{"compound": "NbO₁₀Sb₂Ta", "space_group": "No. 38", "method": "SevenNet-0 (machine-learned potential)", "unit cell volume [Å³]": 491.3, "number of formula units Z": 2}
{"compound": "N₂Ta₂Y", "space_group": "No. 166", "method": "DFT (r2SCAN)", "unit cell volume (hexagonal axes) [Å³]": 202.7, "number of atoms in the cell": 15}
{"compound": "CuInNi", "space_group": "No. 156", "method": "DFT (PBEsol)", "unit cell volume (3 atoms) [Å³]": 41.78}
{"compound": "AsRh", "space_group": "No. 62", "method": "r2SCAN+rVV10", "unit cell volume [Å³]": 123.6, "number of atoms in the cell": 8}
{"compound": "orthorhombic Ba2SiO4", "space_group": "Pnma", "method": "DFT (LDA)", "unit cell volume (Z = 4) [Å³]": 422.0, "volume per atom [Å³]": 15.07}
{"compound": "CoCr₅", "space_group": "No. 65", "method": "MACE-MPA-0 (machine-learned potential)", "unit cell volume (12 atoms) [Å³]": 138.7}
{"compound": "KP₂Rh₂", "space_group": "No. 139", "method": "DFT (PBE)", "unit cell volume (10 atoms) [Å³]": 204.6}
{"compound": "Al₃C₄Hf₂", "space_group": "No. 156", "method": "DFT (r2SCAN)", "unit cell volume [Å³]": 106.0, "number of atoms in the cell": 9}
{"compound": "AgAu₃O₄", "space_group": "No. 12", "method": "vdW-DF3-opt2", "unit cell volume [Å³]": 247.4, "number of atoms in the cell": 16}
{"compound": "Cd₇Cu₁₆S₈Se₂₄Si₈Sn", "space_group": "No. 8", "method": "HSEsol", "unit cell volume (128 atoms) [Å³]": 2712, "volume per atom [Å³]": 21.19}
{"compound": "Nd₂O₁₂Te₃", "space_group": "No. 15", "method": "DFT (r2SCAN)", "unit cell volume (Z = 4) [Å³]": 958.8}
{"compound": "CLa₄O₃", "space_group": "No. 65", "method": "r2SCAN+rVV10", "unit cell volume (Z = 2) [Å³]": 286.1, "volume per atom [Å³]": 17.88}
{"compound": "AuPrZn", "space_group": "No. 62", "method": "r2SCAN+rVV10", "unit cell volume [Å³]": 260.8, "number of formula units Z": 4, "volume per atom [Å³]": 21.73}
{"compound": "AlGaIn₂S₄", "space_group": "No. 1", "method": "BEEF-vdW", "unit cell volume [Å³]": 223.1, "number of formula units Z": 1, "volume per atom [Å³]": 27.88}
{"compound": "Ga₃P₄Sb", "space_group": "No. 156", "method": "DFT (r2SCAN)", "unit cell volume (8 atoms) [Å³]": 181.4, "volume per atom [Å³]": 22.68}
{"compound": "CuMgSTe", "space_group": "No. 123", "method": "DFT (PBEsol)", "unit cell volume (Z = 1) [Å³]": 77.52, "volume per atom [Å³]": 19.38}
{"compound": "delta-CsI₃Pb", "method": "r2SCAN+rVV10", "unit cell volume (20 atoms) [Å³]": 888.0}
{"compound": "bct Si", "space_group": "No. 139", "method": "PET-OMat-S (machine-learned potential)", "unit cell volume [Å³]": 172.5, "number of atoms in the cell": 8}
{"compound": "AsBiPd₂", "space_group": "No. 187", "method": "vdW-DF-cx", "unit cell volume (4 atoms) [Å³]": 79.33}
{"compound": "S₂SnTe₂Zr", "space_group": "No. 8", "method": "rVV10", "unit cell volume [Å³]": 345.3, "number of formula units Z": 2}
{"compound": "Al₂HfZn", "space_group": "No. 123", "method": "DFT (r2SCAN)", "unit cell volume [Å³]": 65.36, "number of atoms in the cell": 4}
{"compound": "Al4PAs2Sb", "space_group": "Pmm2", "method": "DFT (r2SCAN)", "unit cell volume (8 atoms) [Å³]": 189.8}
{"compound": "O₄UYb", "space_group": "No. 127", "method": "DFT (r2SCAN)", "unit cell volume (12 atoms) [Å³]": 150.0}
{"compound": "Ni₅Pr", "space_group": "No. 191", "method": "B3LYP", "unit cell volume [Å³]": 88.86, "number of atoms in the cell": 6}
{"compound": "BaH₂S₄", "space_group": "No. 4", "method": "rev-vdW-DF2", "unit cell volume [Å³]": 865.2, "number of atoms in the cell": 42, "volume per atom [Å³]": 20.60}
{"compound": "CsRbSe", "space_group": "No. 129", "method": "MS-B86bl", "unit cell volume [Å³]": 280.8, "number of formula units Z": 2, "volume per atom [Å³]": 46.80}
{"compound": "YPS4", "space_group": "I-4", "method": "DFT (PBEsol)", "unit cell volume [Å³]": 264.7, "number of formula units Z": 2, "volume per atom [Å³]": 22.06}
{"compound": "OTeZn₂", "space_group": "No. 1", "method": "r2SCAN+rVV10", "unit cell volume (Z = 20) [Å³]": 1593}
{"compound": "Ba₄InIr₃Ni₂", "space_group": "No. 10", "method": "DFT (r2SCAN)", "unit cell volume (Z = 1) [Å³]": 311.0}
{"compound": "BeIn2Si4As8", "space_group": "I-4", "method": "r2SCAN+rVV10", "unit cell volume (Z = 4) [Å³]": 1340}
{"compound": "LaMgY", "space_group": "No. 63", "method": "DFT (PBEsol)", "unit cell volume (12 atoms) [Å³]": 356.1}
{"compound": "Zr3TcOs2", "space_group": "P-3m1", "method": "DFT (r2SCAN)", "unit cell volume (Z = 1) [Å³]": 105.1}